Calculations on P4/nmm PrOBr(001) on Pm-3m BaSnO3(100), fit 2 with r²SCAN+rVV10 yield a W_sep of 0.306 J m-2, a shortest interfacial contact distance of 3.02 Å and a dipole-induced potential shift at the interface of -0.366 eV.